Ti2AlN [P63/mmc] by DFT-r2SCAN => unit-cell edge length a 2.978 Å, lattice parameter c 13.61 Å, ρ_calc 4.345 g/cm3, mean NN distance 2.263 Å, minimum first-shell distance around Ti 2.077 Å, longest Ti–neighbour distance in the first coordination sphere 2.077 Å [experimental value: a = 2.989, c = 13.614 Å (211 MAX phase), density 4.31 g/cm³ (ceramic)]